* InIr4Ti3 [P4/mmm]: r²SCAN unscreened plasma energy of free electrons 4.18 eV, least unscreened plasma energy over polarisations 2.82 eV, lowest plasmon 13.11 eV, sunlight absorbed by an opaque piece 43 %, daylight through a 10 nm film 14 %, width of hyperbolic range 0.00 eV
* CrNi9Si2 [P4/mmm]: r²SCAN unscreened plasma energy of free electrons 2.33 eV, least unscreened plasma energy over polarisations 2.01 eV, lowest plasmon 19.40 eV, plasmonic quality −ε1/ε2 at 633 nm 0.40, sunlight absorbed by an opaque piece 34 %, daylight through a 10 nm film 17 %
* C6Yb [P6_3/mmc]: r²SCAN unscreened plasma energy of free electrons 5.37 eV, least unscreened plasma energy over polarisations 3.94 eV, lowest plasmon 3.95 eV, width of clear window above plasmon 0.00 eV, plasmonic quality −ε1/ε2 at 633 nm 2.1, sunlight absorbed by an opaque piece 31 %
* YCu5Zn7 [Imm2]: r²SCAN unscreened plasma energy of free electrons 4.85 eV, least unscreened plasma energy over polarisations 4.72 eV, lowest plasmon 12.93 eV, plasmonic quality −ε1/ε2 at 633 nm 1.1, sunlight absorbed by an opaque piece 25 %, daylight through a 10 nm film 31 %
* Pd4Sc4Y3 [Immm]: r²SCAN unscreened plasma energy of free electrons 2.19 eV, least unscreened plasma energy over polarisations 1.41 eV, lowest plasmon 12.16 eV, plasmonic quality −ε1/ε2 at 633 nm 0.17, sunlight absorbed by an opaque piece 46 %, daylight through a 10 nm film 33 %
* Ge2IrMg8 [C2/m]: r²SCAN unscreened plasma energy of free electrons 3.09 eV, least unscreened plasma energy over polarisations 2.08 eV, lowest plasmon 13.42 eV, sunlight absorbed by an opaque piece 43 %, daylight through a 10 nm film 14 %, width of hyperbolic range 0.00 eV
* BCaNPd [P4/nmm]: r²SCAN unscreened plasma energy of free electrons 1.61 eV, least unscreened plasma energy over polarisations 0.81 eV, sunlight absorbed by an opaque piece 61 %, daylight through a 10 nm film 52 %, width of hyperbolic range 0.52 eV, mean interband ε2 from 800 to 2500 nm 11
* AlCa3In [Cmcm]: r²SCAN unscreened plasma energy of free electrons 4.59 eV, lowest plasmon 10.70 eV, plasmonic quality −ε1/ε2 at 633 nm 0.84, sunlight absorbed by an opaque piece 35 %, daylight through a 10 nm film 42 %, width of hyperbolic range 0.00 eV
* Ag2Mg [Cmcm]: r²SCAN unscreened plasma energy of free electrons 8.09 eV, least unscreened plasma energy over polarisations 7.88 eV, lowest plasmon 7.40 eV, plasmonic quality −ε1/ε2 at 633 nm 4.1, sunlight absorbed by an opaque piece 13 %, daylight through a 10 nm film 45 %
* C5Hf8 [R-3m]: r²SCAN unscreened plasma energy of free electrons 2.41 eV, lowest plasmon 20.62 eV, sunlight absorbed by an opaque piece 51 %, daylight through a 10 nm film 32 %, width of hyperbolic range 0.00 eV, mean interband ε2 from 800 to 2500 nm 28
* B5Ca2 [C2/c]: r²SCAN unscreened plasma energy of free electrons 2.04 eV, least unscreened plasma energy over polarisations 1.62 eV, lowest plasmon 1.31 eV, width of clear window above plasmon 0.00 eV, sunlight absorbed by an opaque piece 60 %, daylight through a 10 nm film 41 %
* Ca2MgSi4Zn3 [P-4m2]: r²SCAN unscreened plasma energy of free electrons 4.63 eV, least unscreened plasma energy over polarisations 1.65 eV, lowest plasmon 14.14 eV, sunlight absorbed by an opaque piece 47 %, daylight through a 10 nm film 22 %, width of hyperbolic range 0.50 eV
* Ni8PtZr3 [R3m]: r²SCAN unscreened plasma energy of free electrons 2.06 eV, lowest plasmon 14.38 eV, plasmonic quality −ε1/ε2 at 633 nm 0.35, sunlight absorbed by an opaque piece 36 %, daylight through a 10 nm film 20 %, width of hyperbolic range 0.00 eV
* Ir2Mg2Ti [Cmmm]: r²SCAN unscreened plasma energy of free electrons 4.36 eV, least unscreened plasma energy over polarisations 3.20 eV, lowest plasmon 11.17 eV, sunlight absorbed by an opaque piece 43 %, daylight through a 10 nm film 17 %, width of hyperbolic range 0.00 eV
* Ag2Mg3Sc [P6_3/mmc]: r²SCAN unscreened plasma energy of free electrons 4.40 eV, least unscreened plasma energy over polarisations 4.29 eV, lowest plasmon 10.21 eV, plasmonic quality −ε1/ε2 at 633 nm 0.35, sunlight absorbed by an opaque piece 33 %, daylight through a 10 nm film 30 %
* Al2Pd [I4/mmm]: r²SCAN unscreened plasma energy of free electrons 6.35 eV, least unscreened plasma energy over polarisations 3.71 eV, lowest plasmon 17.57 eV, plasmonic quality −ε1/ε2 at 633 nm 0.08, sunlight absorbed by an opaque piece 38 %, daylight through a 10 nm film 24 %